crystal & space group & method & remark & result \\
\hline
TaW2N3 & R32 & PBEsol & - & unit cell volume (hexagonal axes, Z = 3) 184.9 Å³; volume per atom 10.27 Å³ \\
AgCuPt & P3m1, trigonal & EAM (force field) & - & unit-cell volume (3 atoms) 43.12 Å³; volume per atom 14.37 Å³ \\
YMgB & P-3m1 & r²SCAN & - & conventional cell volume 116.2 Å³; number of formula units Z 2 \\
Mg$_2$Pb$_5$S$_5$Se$_2$ & Cm, monoclinic & r²SCAN & - & unit-cell volume (Z = 2) 697.1 Å³ \\
CoNi2AuIn2 & P-4m2 & PBEsol & not the ground state & unit-cell volume 91.88 Å³; number of atoms in the cell 6 \\
zinc-blende InSb & F-43m & PW91 & - & unit cell volume 291.6 Å³; number of atoms in the cell 8 \\
ScGeSe & P4/nmm & r²SCAN & - & unit cell volume (6 atoms) 117.8 Å³; volume per atom 19.63 Å³ \\
Al$_2$CaPbPt & Fmm2, orthorhombic & HISS & - & unit cell volume 431.2 Å³; number of atoms in the cell 20 \\
Ag$_2$Co$_2$In$_3$Sb$_3$ & P3m1, trigonal & HSEsol & - & unit cell volume 203.9 Å³; number of formula units Z 1 \\
As$_2$Ba & P2$_1$/c, monoclinic & r²SCAN+rVV10 & - & volume of the unit cell 537.5 Å³; number of formula units Z 6; volume per atom 29.86 Å³ \\
Hf2Zr2Se5Te3 & Pm & r²SCAN+D3(BJ) & - & conventional cell volume 332.0 Å³; number of atoms in the cell 12; volume per atom 27.67 Å³ \\
β-yttrium disilicate & - & CHGNet 0.3.0 (machine-learned potential) & - & unit cell volume (Z = 2) 295.5 Å³ \\
gallium vanadate & F$\bar{4}$3m, cubic & PBEsol+U & - & unit cell volume (Z = 4) 545.3 Å³ \\
potassium tetrafluorogallate & Pnma, orthorhombic & r²SCAN & - & unit cell volume 694.6 Å³; number of atoms in the cell 48 \\
NbTaC2 & P4/mmm & PBEsol & - & cell volume V 43.90 Å³; number of formula units Z 1; volume per atom 10.97 Å³ \\
Ni$_4$RuZr & F$\bar{4}$3m, cubic & PBEsol & - & conventional cell volume 297.4 Å³; number of formula units Z 4 \\